{"compound": "Al2ScLuO6", "space_group": "Pmc21, #26", "method": "r2SCAN", "density [g/cm³]": 6.39, "energy above competing phases [meV/atom]": 31, "cohesive energy [eV/atom]": 6.84}
{"compound": "VCaC", "space_group": "P-1, #2", "method": "r2SCAN", "density [g/cm³]": 2.73, "energy above competing phases [meV/atom]": 85, "cohesive energy [eV/atom]": 5.13, "states at Fermi level [per eV per atom]": 0.47}
{"compound": "GdCoAl2", "space_group": "Cmcm", "method": "r2SCAN", "density [g/cm³]": 6.29, "energy above competing phases [meV/atom]": 41, "cohesive energy [eV/atom]": 4.45, "states at Fermi level [per eV per atom]": 0.57}
{"compound": "Sc4As3Se", "space_group": "I4/mmm, #139", "method": "r2SCAN", "density [g/cm³]": 4.91, "energy above competing phases [meV/atom]": 1, "cohesive energy [eV/atom]": 5.10, "states at Fermi level [per eV per atom]": 0.24}
{"compound": "Sr5VSb4", "space_group": "R3", "method": "r2SCAN", "density [g/cm³]": 4.84, "energy above competing phases [meV/atom]": 47, "cohesive energy [eV/atom]": 3.46}
{"compound": "PdTa2O6", "space_group": "Immm", "method": "r2SCAN+rVV10", "density [g/cm³]": 8.57, "cohesive energy [eV/atom]": 6.74}
{"compound": "Sc3S4", "space_group": "R-3m, #166", "method": "r2SCAN", "density [g/cm³]": 3.01, "energy above competing phases [meV/atom]": 114, "cohesive energy [eV/atom]": 5.50, "states at Fermi level [per eV per atom]": 0.28}
{"compound": "MgIn2GeN4", "space_group": "I-42m", "method": "r2SCAN", "density [g/cm³]": 5.84, "energy above competing phases [meV/atom]": 40, "cohesive energy [eV/atom]": 4.07}
{"compound": "MoCaSrO5", "space_group": "P21/c, #14", "method": "r2SCAN", "density [g/cm³]": 4.49, "energy above competing phases [meV/atom]": 71, "cohesive energy [eV/atom]": 5.78}
{"compound": "Co4Zr3Si4", "space_group": "I4/mmm, #139", "method": "r2SCAN", "density [g/cm³]": 6.63, "energy above competing phases [meV/atom]": 17, "cohesive energy [eV/atom]": 5.73, "states at Fermi level [per eV per atom]": 0.58}
{"compound": "W3Ti8N12", "space_group": "C2/m, #12", "method": "r2SCAN", "density [g/cm³]": 8.07, "cohesive energy [eV/atom]": 6.64, "states at Fermi level [per eV per atom]": 0.35}
{"compound": "HfHgCuNaO4", "space_group": "P2/c, #13", "method": "r2SCAN", "density [g/cm³]": 7.49, "energy above competing phases [meV/atom]": 57, "cohesive energy [eV/atom]": 4.86}